Computed values

zirconium(IV) carbonate (Amm2) | r2SCAN+rVV10 | volume of the unit cell 244.8 Å³ | number of atoms in the cell 18 | volume per atom 13.60 Å³
InB4P5 (R3m) | GGA-PBEsol | volume of the unit cell (hexagonal axes) 409.5 Å³ | number of atoms in the cell 30 | volume per atom 13.65 Å³
Fe3Al8 (Cmcm) | r²SCAN | volume of the unit cell 609.0 Å³ | number of formula units Z 4
germanium (P4_2/mnm) | HSE | volume of the unit cell 313.5 Å³ | number of atoms in the cell 12